First-principles data

Calculations on monoclinic diindium trioxide (In2O3) (C2/m, No. 12) with GGA-PBEsol yield a unit cell volume of 367.6 Å³ and a number of atoms in the cell of 30. With GGA-PBEsol, we obtain for orthorhombic IrRuPtNiSi4 (Ima2, No. 46) a cell volume (32 atoms) of 416.4 Å³. With GGA-PBEsol, we obtain for hexagonal Co2BC (P-6m2, No. 187) a cell volume of 127.6 Å³ and a number of formula units Z of 4. With revPBE+D3, we obtain for cubic intermetallic ErAu (Pm-3m, No. 221) a unit cell volume of 43.24 Å³ and a number of formula units Z of 1. With PBE+U, we obtain for monoclinic potassium vanadium molybdenum oxide KV2MoO8 (C2/m, No. 12) a unit cell volume (24 atoms) of 416.2 Å³. Calculations on hexagonal dicobalt silicide (Co2Si) (P-62m, No. 189) with r²SCAN yield a unit cell volume of 99.54 Å³ and a number of formula units Z of 3. With r²SCAN, we obtain for rhombohedral PbMg(CO3)2 (R32, No. 155) a cell volume V (hexagonal axes) of 351.3 Å³ and a number of formula units Z of 3. Calculations on RuSF (P3m1) with r²SCAN+rVV10 yield a conventional cell volume (Z = 1) of 45.55 Å³.